{"formula": "Rb₃Ag₂HAs₄O₁₄", "sg": "P1̄", "xc": "DFT (r2SCAN)", "E above hull [meV/atom]": 5, "cohesive energy per atom [eV/atom]": 3.91, "calculated density [g cm⁻³]": 4.14}
{"formula": "AuS₂Cl₂", "sg": "P1̄", "xc": "r²SCAN+rVV10", "E above hull [meV/atom]": 0.0, "cohesive energy per atom [eV/atom]": 2.80, "calculated density [g cm⁻³]": 4.38, "SOC-corrected formation energy [eV/atom]": -0.282}
{"formula": "Rb3CaHg2F9", "sg": "P-3m1", "xc": "DFT (r2SCAN)", "E above hull [meV/atom]": 8, "cohesive energy per atom [eV/atom]": 3.56, "calculated density [g cm⁻³]": 5.24, "SOC-corrected formation energy [eV/atom]": -2.674}
{"formula": "BaO₆H₄", "sg": "P1", "xc": "DFT (r2SCAN)", "E above hull [meV/atom]": 218, "cohesive energy per atom [eV/atom]": 3.55, "calculated density [g cm⁻³]": 3.38, "lab value": "BaO6H4 (γ): density = 3.651 g/cm³ (X-ray)"}
{"formula": "TbErW₂N₆", "sg": "C2/c", "xc": "DFT (r2SCAN)", "remark": "4f levels left out", "E above hull [meV/atom]": 0.0, "calculated density [g cm⁻³]": 8.72, "SOC-corrected formation energy [eV/atom]": -1.214}
{"formula": "GaCrV₂O₆", "sg": "R3", "xc": "r²SCAN+U", "E above hull [meV/atom]": 32, "calculated density [g cm⁻³]": 5.33}
{"formula": "RaSrMn₂O₆", "sg": "P6₃/mmc", "xc": "r²SCAN+U", "E above hull [meV/atom]": 31, "calculated density [g cm⁻³]": 6.86, "SOC-corrected formation energy [eV/atom]": -2.487}
{"formula": "Sr₂AmTaO₆", "sg": "P2₁/c", "xc": "DFT (r2SCAN)", "E above hull [meV/atom]": 4, "cohesive energy per atom [eV/atom]": 6.35, "calculated density [g cm⁻³]": 7.89, "SOC-corrected formation energy [eV/atom]": -3.272}
{"formula": "NaPr2IrO6", "sg": "P21/c", "xc": "DFT (r2SCAN)", "remark": "4f levels left out", "E above hull [meV/atom]": 0.0, "calculated density [g cm⁻³]": 7.49, "non-4f contribution to the total magnetic moment [μB per formula unit]": 0.00, "SOC-corrected formation energy [eV/atom]": -2.443}
{"formula": "PtSn₃S₈", "sg": "R3̄m", "xc": "r²SCAN+rVV10", "E above hull [meV/atom]": 15, "cohesive energy per atom [eV/atom]": 3.94, "calculated density [g cm⁻³]": 4.97, "SOC-corrected formation energy [eV/atom]": -0.506}
{"formula": "C₂₀H₁₈I₄N₄O₂", "sg": "P1̄", "xc": "r²SCAN+rVV10", "E above hull [meV/atom]": 386, "cohesive energy per atom [eV/atom]": 4.70, "calculated density [g cm⁻³]": 2.29, "SOC-corrected formation energy [eV/atom]": 0.028}
{"formula": "C₁₃H₁₃FO₄S", "sg": "P1̄", "xc": "r²SCAN+rVV10", "E above hull [meV/atom]": 243, "cohesive energy per atom [eV/atom]": 4.87, "calculated density [g cm⁻³]": 1.52}
{"formula": "Ba₃BiAs", "sg": "P2₁/c", "xc": "r²SCAN+rVV10", "E above hull [meV/atom]": 36, "cohesive energy per atom [eV/atom]": 3.69, "calculated density [g cm⁻³]": 5.57, "SOC-corrected formation energy [eV/atom]": -1.232}
{"formula": "C₃₆H₁₂F₄N₄", "sg": "P1̄", "xc": "r²SCAN+rVV10", "E above hull [meV/atom]": 357, "cohesive energy per atom [eV/atom]": 5.87, "calculated density [g cm⁻³]": 1.60}
{"formula": "CsGdS₂", "sg": "R3̄m", "xc": "r²SCAN+rVV10", "E above hull [meV/atom]": 0.0, "cohesive energy per atom [eV/atom]": 4.94, "calculated density [g cm⁻³]": 5.02}
{"formula": "Cs₂CO₃", "sg": "Pnma", "xc": "DFT (r2SCAN)", "E above hull [meV/atom]": 0.0, "cohesive energy per atom [eV/atom]": 4.79, "calculated density [g cm⁻³]": 4.12, "lab value": "Cs2CO3 (monoclinic, P21/c): density = 4.24 g/cm³ (298 K)"}